Computed values

Calculations on NaAlCrF6 (Imma) with r²SCAN+U shifted to the HSE06 gap yield a photon energy at which the direct absorption coefficient reaches 1 μm⁻¹ of 5.07 eV, a theoretical excess of the optical onset over the energy gap of 1.15 eV, a photon energy at which the direct absorption coefficient reaches 10 μm⁻¹ of 5.23 eV, a coefficient of direct absorption for 589 nm light of 0.00 per μm and an ideal PCE at 0.5 μm absorber thickness (direct transitions only) of 0.0 %.
With r²SCAN shifted to the HSE06 gap, we obtain for Ag₂S₂O₇ (P-1) a photon energy at which the direct absorption coefficient reaches 1 μm⁻¹ of 5.31 eV, a theoretical excess of the optical onset over the energy gap of 1.10 eV, a photon energy at which the direct absorption coefficient reaches 10 μm⁻¹ of 7.26 eV, a coefficient of direct absorption for 589 nm light of 0.00 per μm and an ideal PCE at 0.5 μm absorber thickness (direct transitions only) of 0.0 %.
Calculations on Fr₂LiMn₃F₁₂ (R-3) with r²SCAN+U shifted to the HSE06 gap yield a photon energy at which the direct absorption coefficient reaches 1 μm⁻¹ of 3.70 eV, a theoretical excess of the optical onset over the energy gap of 0.08 eV, a photon energy at which the direct absorption coefficient reaches 10 μm⁻¹ of 4.24 eV, a coefficient of direct absorption for 589 nm light of 0.00 per μm and an ideal PCE at 0.5 μm absorber thickness (direct transitions only) of 0.5 %.
Calculations on Na₂GaAlO₄ (I-4) with r²SCAN shifted to the HSE06 gap yield a photon energy at which the direct absorption coefficient reaches 1 μm⁻¹ of 5.45 eV, a theoretical excess of the optical onset over the energy gap of 0.17 eV, a photon energy at which the direct absorption coefficient reaches 10 μm⁻¹ of 5.96 eV, a coefficient of direct absorption for 589 nm light of 0.00 per μm and an ideal PCE at 0.5 μm absorber thickness (direct transitions only) of 0.0 %.
With r²SCAN+rVV10 shifted to the HSE06 gap, we obtain for CsErS2 (R-3m) (remark: 4f levels left out) a photon energy at which the direct absorption coefficient reaches 1 μm⁻¹ of 3.68 eV, a theoretical excess of the optical onset over the energy gap of 0.69 eV, a photon energy at which the direct absorption coefficient reaches 10 μm⁻¹ of 3.84 eV, a coefficient of direct absorption for 589 nm light of 0.00 per μm and an ideal PCE at 0.5 μm absorber thickness (direct transitions only) of 0.5 %.
Calculations on TlGaP₂S₇ (C2) with r²SCAN shifted to the HSE06 gap yield a photon energy at which the direct absorption coefficient reaches 1 μm⁻¹ of 3.11 eV, a theoretical excess of the optical onset over the energy gap of 0.23 eV, a photon energy at which the direct absorption coefficient reaches 10 μm⁻¹ of 3.40 eV, a coefficient of direct absorption for 589 nm light of 0.00 per μm and an ideal PCE at 0.5 μm absorber thickness (direct transitions only) of 3.5 %.
With r²SCAN shifted to the HSE06 gap, we obtain for AuV3O9 (C2/c) a photon energy at which the direct absorption coefficient reaches 1 μm⁻¹ of 3.25 eV, a theoretical excess of the optical onset over the energy gap of 0.32 eV, a photon energy at which the direct absorption coefficient reaches 10 μm⁻¹ of 3.53 eV, a coefficient of direct absorption for 589 nm light of 0.00 per μm and an ideal PCE at 0.5 μm absorber thickness (direct transitions only) of 2.4 %.
Calculations on GdHBrCl (P-6m2) with r²SCAN+rVV10 shifted to the HSE06 gap yield a photon energy at which the direct absorption coefficient reaches 1 μm⁻¹ of 5.15 eV, a theoretical excess of the optical onset over the energy gap of 0.26 eV, a photon energy at which the direct absorption coefficient reaches 10 μm⁻¹ of 5.54 eV, a coefficient of direct absorption for 589 nm light of 0.00 per μm and an ideal PCE at 0.5 μm absorber thickness (direct transitions only) of 0.0 %.
Calculations on Na₂NdHoO₄ (I-4m2) with r²SCAN shifted to the HSE06 gap (remark: 4f levels left out) yield a photon energy at which the direct absorption coefficient reaches 1 μm⁻¹ of 5.39 eV, a theoretical excess of the optical onset over the energy gap of 0.10 eV, a photon energy at which the direct absorption coefficient reaches 10 μm⁻¹ of 6.11 eV, a coefficient of direct absorption for 589 nm light of 0.00 per μm and an ideal PCE at 0.5 μm absorber thickness (direct transitions only) of 0.0 %.
Calculations on CsCaI₂Br (P4/mmm) with r²SCAN shifted to the HSE06 gap with spin–orbit coupling yield a photon energy at which the direct absorption coefficient reaches 1 μm⁻¹ of 4.96 eV, a theoretical excess of the optical onset over the energy gap of 0.24 eV, a photon energy at which the direct absorption coefficient reaches 10 μm⁻¹ of 5.48 eV, a coefficient of direct absorption for 589 nm light of 0.00 per μm and an ideal PCE at 0.5 μm absorber thickness (direct transitions only) of 0.0 %.
Calculations on RbPa(PO₄)₂ (P-3) with r²SCAN shifted to the HSE06 gap yield a photon energy at which the direct absorption coefficient reaches 1 μm⁻¹ of 4.97 eV, a theoretical excess of the optical onset over the energy gap of 0.48 eV, a photon energy at which the direct absorption coefficient reaches 10 μm⁻¹ of 5.06 eV, a coefficient of direct absorption for 589 nm light of 0.00 per μm and an ideal PCE at 0.5 μm absorber thickness (direct transitions only) of 0.0 %.
Calculations on manganese cordierite Mn₂Al₄Si₅O₁₈ with r²SCAN+U shifted to the HSE06 gap yield a photon energy at which the direct absorption coefficient reaches 1 μm⁻¹ of 6.99 eV, a theoretical excess of the optical onset over the energy gap of 1.69 eV, a photon energy at which the direct absorption coefficient reaches 10 μm⁻¹ of 8.01 eV, a coefficient of direct absorption for 589 nm light of 0.00 per μm and an ideal PCE at 0.5 μm absorber thickness (direct transitions only) of 0.0 %.